DFT results

CsSr2PuO5 [Immm]; r2SCAN+U; magnetic moment per atom 0.0 μ_B/atom
La₅Ni₆In₁₁ [Cmmm]; DFT-r2SCAN; magnetic moment per atom 0.0 μ_B/atom